| crystal | symmetry | method | remark | result |
|---|---|---|---|---|
| triclinic NiAsO₃ | P1 | DFT-HSE06 | - | computed least direct gap 4.37 eV |
| rhombohedral K₂TlPu₃O₁₂ | R-3m | DFT-r2SCAN | - | computed least direct gap 1.21 eV; computed band gap with spin-orbit coupling 0.85 eV |
| monoclinic TiPoO₄ | Cc | r²SCANh | - | computed least direct gap 3.57 eV; computed band gap with spin-orbit coupling 2.83 eV; density 7.43 g/cm³; energy above competing phases 89 meV/atom |
| monoclinic Rb₃La₂PuSe₆ | C2/m | r²SCAN+rVV10 | - | computed least direct gap 0.99 eV; computed band gap with spin-orbit coupling 0.86 eV |
| monoclinic KSe₃ | C2 | DFT-HSE06 | - | computed least direct gap 1.20 eV; computed band gap with spin-orbit coupling 1.13 eV |
| tetragonal NaTl₂MnCl₆ | I4/m | DFT-HSE06 | - | computed least direct gap 1.67 eV; computed band gap with spin-orbit coupling 1.62 eV |
| tetragonal DyBi₂O₄Cl | P4/mmm | GW (G0W0@r²SCAN) | 4f levels left out | computed least direct gap 3.10 eV; quasiparticle weight at valence top 0.78; quasiparticle weight at conduction bottom 0.83; computed band gap with spin-orbit coupling 2.72 eV; computed least direct gap with spin-orbit coupling 2.95 eV |
| rhombohedral HgZnSeS | R3m | DFT-HSE06 | - | computed least direct gap 0.76 eV; density 6.40 g/cm³; energy above competing phases 95 meV/atom |